Within r2SCAN meta-GGA, K₂NaSrCaY₃Mn₄O₁₆ (space group P1̄, #2) is found to have a total magnetic moment per atom of 0.00 μB per atom.
Si2H2Cl4 (space group P21/c) (+0.5% uniaxial strain along [001]) was studied in HSE06+BSE, where its binding energy of the first direct exciton equals 1.711 eV, its lowest dipole-allowed exciton energy equals 4.128 eV and its 589 nm refractive index with excitonic contributions included equals 1.832.